Simulation summary

barium titanium sulfide in P2$_{1}$/m, no. 11
functional: r2SCAN+rVV10 shifted to the HSE06 gap
computed absorption onset energy minus bandgap: 0.15 eV
absorption threshold for vertical transitions at α = 10 μm⁻¹: 2.21 eV
α$_{dir}$(589 nm): 2.3 per μm
maximum theoretical PV efficiency for a 0.5-micrometer-thick absorber (direct absorption only): 21.5 %

KAgPuSe$_{3}$ in Cmcm, no. 63
functional: r2SCAN+rVV10
modulus of the Pu atomic spin moment with SO coupling: 4.07 μ_B

AcBaGe3 in Fmmm
functional: HSE06
crystal density: 6.20 g/cm^3
decomposition energy (negative if stable): -26 meV per atom

Y$_{8}$GeTe$_{3}$S$_{3}$ in R-3m, no. 166
functional: r2SCAN+rVV10
CIELAB lightness: 66
a* value: 2
CIELAB b*: 10
chroma C*: 10

Fm-3m Au(100) on I4/mmm SnF4(001), fit 2
functional: r2SCAN+rVV10
remark: this method failed a lab check: work of separation
work of separation (WoS): 0.369 J/m2

Ra$_{2}$CaCu$_{2}$HgO$_{6}$ in P4/mmm, no. 123
functional: r2SCAN
hull distance: 1 meV per atom
cohesive energy of the solid: 4.34 eV/atom
crystal density: 7.64 g/cm^3
formation enthalpy with spin-orbit coupling: -1.825 eV/atom

ordered In$_{0.5}$Al$_{0.5}$N in Pmc2$_{1}$, no. 26, temperature: 300 K
functional: r2SCAN
frequency at 50% cumulative lattice thermal conductivity: 77 cm-1
frequency at 90% cumulative lattice thermal conductivity: 232 cm-1

Ti2Mn2Ir2GaAl in C222
functional: r2SCAN
magnetic transition temperature (MFA): 638 K
Curie–Weiss temperature: -821 K
spin-wave bandwidth: 108 meV